First-principles data

InHgTlBr5Cl (space group P1, triclinic)
functional: PBEsol
volume of the conventional unit cell: 299.3 Å³
number of atoms in the cell: 9

C5H4N2O2 (space group P2_1/m, monoclinic)
functional: r2SCAN+rVV10
conventional cell volume: 243.6 Å³
number of formula units Z: 2
volume per atom: 9.370 Å³

Ga2ZnAu2La (space group P-3m1, trigonal)
functional: PBEsol
unit cell volume: 116.7 Å³
number of atoms in the cell: 6

SnAuCu2 (space group Pmmn, orthorhombic)
functional: PBEsol
unit cell volume: 123.4 Å³
number of atoms in the cell: 8

TiOI (space group Pmmn, orthorhombic)
functional: r2SCAN+rVV10
conventional cell volume: 128.2 Å³
number of formula units Z: 2

Pd3Rb8Sb8 (space group C2/m, monoclinic)
functional: PBEsol
volume of the unit cell: 1353 Å³
number of atoms in the cell: 38

BaSr2NiS2O2 (space group P1)
functional: PBEsol
cell volume (16 atoms): 352.9 Å³

Zr4Hf11C8 (space group P3m1, trigonal)
functional: r²SCAN
cell volume V: 371.7 Å³
number of formula units Z: 1
volume per atom: 16.16 Å³

Tl2ClBr (space group Imma, orthorhombic)
functional: PBEsol
volume of the conventional unit cell: 1066 Å³
number of formula units Z: 8

ytterbium iron garnet (Fe5Yb3O12)
functional: r2SCAN+U
unit cell volume: 1859 Å³
number of atoms in the cell: 160
volume per atom: 11.62 Å³

Co2SiN3 (space group Cmc21)
functional: r²SCAN
cell volume V (24 atoms): 244.1 Å³
volume per atom: 10.17 Å³

Pb5BeS4Te2 (space group P3m1, trigonal)
functional: PET-MAD-S 1.6 (machine-learned potential)
volume of the unit cell (Z = 1): 411.7 Å³

Sc8C4Sb2AsP (space group Imm2)
functional: r²SCAN
volume of the unit cell (32 atoms): 548.6 Å³

RuNbO4 (space group Cmmm)
functional: MACE-MPA-0 (machine-learned potential)
volume of the unit cell (Z = 2): 140.0 Å³

AuK5Sb2 (space group R-3m, rhombohedral)
functional: MACE-MPA-0+D3(BJ) (machine-learned potential)
cell volume (hexagonal axes, Z = 3): 833.1 Å³

PdCo3 (space group Imm2, orthorhombic)
functional: MACE-MPA-0 (machine-learned potential)
volume of the conventional unit cell: 97.48 Å³
number of formula units Z: 2

GaSn2N (space group P63/mmc)
functional: PBE
unit cell volume: 157.8 Å³
number of formula units Z: 2

Sn2Ge3Si (space group Cm)
functional: PET-MAD-S 1.6 (machine-learned potential)
unit-cell volume (12 atoms): 313.4 Å³
volume per atom: 26.12 Å³

Ir2PtTe6 (space group C2/m, monoclinic)
functional: r2SCAN+rVV10
unit cell volume: 442.4 Å³
number of atoms in the cell: 18

lanthanum copper oxyselenide (LaCuOSe) (space group P4/nmm, tetragonal)
functional: AM05
unit-cell volume (Z = 2): 141.9 Å³
volume per atom: 17.74 Å³

Au5La (space group F-43m, cubic)
functional: LDA
volume of the conventional unit cell: 460.5 Å³
number of atoms in the cell: 24

C54 titanium disilicide
functional: PBEsol
unit cell volume (24 atoms): 331.1 Å³

TaGeAs (space group I4mm, tetragonal)
functional: r²SCAN
cell volume V (6 atoms): 97.80 Å³

cubic titanium monocarbide
functional: AM05
volume of the unit cell: 78.91 Å³
number of formula units Z: 4

Bi2O2Te (space group I4/mmm)
functional: PET-MAD-S 1.6 (machine-learned potential)
unit cell volume: 203.2 Å³
number of formula units Z: 2

B4SbAsP2 (space group Pm, monoclinic)
functional: MACE-MPA-0 (machine-learned potential)
unit cell volume (Z = 2): 223.2 Å³
volume per atom: 13.95 Å³

manganese difluoride (MnF2) (space group Pa-3, cubic)
functional: r2SCAN+U+rVV10
cell volume V (12 atoms): 142.4 Å³

ZnIrPt2 (space group Cmmm, orthorhombic)
functional: LDA
volume of the unit cell: 113.0 Å³
number of atoms in the cell: 8

C7H3F2As (space group P2_1/m, monoclinic)
functional: r2SCAN+D3(BJ)
conventional cell volume (26 atoms): 346.0 Å³

Sc2GeSe4 (space group R-3m, rhombohedral)
functional: rVV10
unit cell volume (hexagonal axes): 554.3 Å³
number of formula units Z: 3

SiAsS (space group Pnna, orthorhombic)
functional: optB86b-vdW
volume of the unit cell: 550.8 Å³
number of formula units Z: 8

AgCuF6 (space group R-3)
functional: PBEsol
conventional cell volume (hexagonal axes, 24 atoms): 325.5 Å³
volume per atom: 13.56 Å³